Calculated properties

PET-OMAD-S (machine-learned potential) predicts that cubic antiperovskite Sr3NBi has a unit cell volume of 138.2 Å³, a number of formula units Z of 1 and a volume per atom of 27.63 Å³. PBEsol predicts that CoPt2Al2 (#139) has a unit cell volume of 131.8 Å³, a number of atoms in the cell of 10 and a volume per atom of 13.18 Å³. MACE-MPA-0 (machine-learned potential) gives AuGaAl (P4mm) a unit cell volume of 56.13 Å³, a number of formula units Z of 1 and a volume per atom of 18.71 Å³. HSE06 gives Ti2PtAl3 (#65) a unit cell volume (12 atoms) of 183.6 Å³ and a volume per atom of 15.30 Å³. r2SCAN predicts that Os9Al7 (#221) has a unit cell volume (16 atoms) of 217.8 Å³. PBEsol gives NbPd2 (Immm) a unit cell volume of 91.52 Å³, a number of atoms in the cell of 6 and a volume per atom of 15.25 Å³. r2SCAN+rVV10 predicts that NaCd2InS4 (#8) has a unit cell volume (Z = 2) of 409.4 Å³. PET-OMAD-S (machine-learned potential) predicts that Sc3Ru2Au (#123) has a unit cell volume (Z = 1) of 100.5 Å³. SCAN gives ScSn2TaO6 (Fm-3m) a unit cell volume of 529.5 Å³ and a number of atoms in the cell of 40. r2SCAN gives Fe6Zn (I4/mmm) a unit cell volume of 167.9 Å³, a number of formula units Z of 2 and a volume per atom of 11.99 Å³. BEEF-vdW gives ZrPdAg2 (#139) a unit cell volume (8 atoms) of 146.5 Å³. BEEF-vdW predicts that NbNi6Sn (P4/mmm) has a unit cell volume of 103.0 Å³ and a number of atoms in the cell of 8.